Calculated properties

Formula & Space group & Theory & Volume [Å^3/atom] \\
\hline
Zr2Co3 & Cmce & r²SCAN & 15 \\